## monoclinic hafnium dioxide (space group P21/c, #14), Au interstitial (Au_i)
DD-RSH-CAM results
remark: further charges may be stable
transition level above valence band (+3/+2): 2.63 eV
transition level below conduction band (+3/+2): 4.23 eV
transition level above valence band (+2/+1): 2.79 eV
transition level below conduction band (+2/+1): 4.08 eV
transition level above valence band (+1/-1): 4.62 eV
transition level below conduction band (+1/-1): 2.25 eV

## La2RuGa2 (space group C2/m)
r²SCAN results
colour CIELAB (L*): 79
colour CIELAB (a*): -2
colour CIELAB (b*): 1
colour CIELAB (C*): 2

## YInTeO6 (space group P312)
r²SCAN results
largest longitudinal e: 0.23 C/m²
largest longitudinal d: 1.5 pC/N
largest shear d: 3.1 pC/N
size of hydrostatic d: 0.0 pC/N
largest longitudinal g: 14.2 mV m/N
largest thickness coupling k2: 0.2 %

## CsHIF7 (space group P-1, #2)
r²SCAN results
electrons per atom (filled shells, F 2p): 5.5
band centre from the valence band top (filled shells, F 2p): -2.74 eV

## NaThO(AsO4) (space group C2/c, #15)
r²SCAN results
calculated band gap: 3.54 eV

## ScGaN2 (space group Cm, #8)
PET-OMAD-S (machine-learned potential) results
lowest optical phonon at the zone centre (negative if imaginary): 131.7 cm⁻¹

## MgNi4Sn6 (space group I-42m, #121)
r²SCAN results
absorption of a small sphere in water (400 to 700 nm): 14 μm²/μm³
absorption of a small sphere in water (700 to 1350 nm): 5.9 μm²/μm³

## CsCuZrSe3 (space group Cmcm, #63), positive charge carriers (holes)
r²SCAN+SOC results
remark: The undoped crystal's own electrons and holes change the coefficient by 10 μV/K or more up to 10¹⁹ per cm³ at 600 K and up to 10¹⁹ at 900 K, and the second set's often at heavier doping and lower temperature too. Those values hang on the gap, and on giving electrons and holes the same relaxation time. r2SCAN usually makes a gap too narrow. HSE06 gives these bands a gap of 0.95 eV
Seebeck coefficient at 300 K (doping 1e+18 per cm³): 463 μV/K
Seebeck coefficient at 300 K (doping 1e+19 per cm³): 269 μV/K
Seebeck coefficient at 300 K (doping 1e+20 per cm³): 100 μV/K

## Al2In3P4Sb (space group R3m)
r²SCAN results
volume: 25.2 Å³/atom

## mercuric sulfide (space group Pmmn, #59), keeping the HgSe lattice
PBEsol0 results
calculated smallest direct gap: 1.425 eV
lab value: unstrained HgS (hexagonal, P3121): band gap = 2.0 eV (300 K)

## CuMnGaS4 (space group P4122, #91)
r²SCAN shifted to the HSE06 gap results
calculated onset above band gap: 0.30 eV
onset of direct absorption at 10 per μm: 1.28 eV
direct absorption at 589 nm: 52 per μm
efficiency of an ideal solar cell 0.5 μm thick by direct absorption: 19.6 %

## zinc ultraphosphate (space group P-1, #2)
r²SCAN results
energy above hull: 0.0 meV/atom
cohesive energy: 5.07 eV/atom
density: 3.05 g/cm³

## Au2SnSb (space group R-3m, #166), (11-20) face, 6.1 Å thick layer
GGA-PBEsol results
work function: 4.69 eV

## Ca2Pt2Au (space group C2/c, #15)
r²SCAN results
colour CIELAB (L*): 75
colour CIELAB (a*): -1
colour CIELAB (b*): 3
colour CIELAB (C*): 3

## C11H15N5S (space group P-1)
r²SCAN+rVV10 results
mean electron effective mass: 3.10 m_e

## germanium, diffusion of interstitial Pd, neutral
RPA+ on HSE06's orbitals results
remark: The program warned of gap_may_close
migration barrier (in all three dimensions): 0.06 eV